Simulation summary

When Sc2NbZn6 (P6/mmm) is calculated with r2SCAN meta-GGA, the closest Zn–Zn contact distance is 2.44 angstrom, the first-neighbor distance r(Nb–Zn) is 2.89 angstrom and the first-neighbor distance r(Sc–Zn) is 2.92 angstrom. We ran r2SCAN+rVV10 on trigonal Y$_2$Sc$_4$Se$_9$ (P$\bar{3}$c1) and found that its first-neighbor distance r(Sc–Se) is 2.68 angstrom and its first-neighbor distance r(Y–Se) is 2.80 angstrom.